Pd$_{4}$IrTi$_{5}$ (space group P4/mmm, #123) / DFT-r2SCAN (remark: metallic, and in good metals electrons carry most of the heat) / Pugh's ratio B/G 2.66 / longitudinal sound velocity 5.35 km s⁻¹ / speed of sound (transverse waves) 2.68 km s⁻¹ / v$_{m}$ 3.00 km s⁻¹ / Debye characteristic temperature 360 K / minimum lattice thermal conductivity 0.96 W/m-K